Al₂Cu₂SeS₃ [C2], temperature: 300, mass of: Al, mass: 115.6 by Boltzmann equation in the hybrid HSE06, with Al's mass set to 115.6 => κ_C/(κ_P + κ_C) at T = 300 K (phonon BTE, HSE06, mass substitution on one element) 1.33 %, 4ph share of the total scattering rate of heat-carrying phonons at 300 K (HSE06 phonon BTE, mass substitution on one element) 14.8 %, Λ_50% of κ_L accumulation (300 K, BTE, HSE06, one element's mass changed) 258.3 nm, a-axis lattice thermal conductivity at 300 K (BTE, HSE06, atomic mass of one element modified) 9.34 W/m·K, HSE06 phonon thermal conductivity in the b direction at 300 K from Boltzmann transport theory with one element's mass artificially altered 7.86 W/m·K, κ_ph parallel to c at 300 K from the Peierls–Boltzmann equation at the HSE06 level, with one element assigned a different mass 8.29 W/m·K
CuAl3Sb2Se2 [P-4m2], temperature: 300, grain: 20, mass of: Sb, mass: 74.9 by Boltzmann equation in the hybrid HSE06, with Sb's mass set to 74.9 => κ_C/(κ_P + κ_C) at T = 300 K (phonon BTE, HSE06, mass substitution on one element) 1.37 %, 4ph share of the total scattering rate of heat-carrying phonons at 300 K (HSE06 phonon BTE, mass substitution on one element) 14.9 %, Λ_50% of κ_L accumulation (300 K, BTE, HSE06, one element's mass changed) 132.4 nm, a-axis lattice thermal conductivity at 300 K (BTE, HSE06, atomic mass of one element modified) 7.75 W/m·K, HSE06 phonon thermal conductivity in the b direction at 300 K from Boltzmann transport theory with one element's mass artificially altered 7.75 W/m·K, κ_ph parallel to c at 300 K from the Peierls–Boltzmann equation at the HSE06 level, with one element assigned a different mass 4.38 W/m·K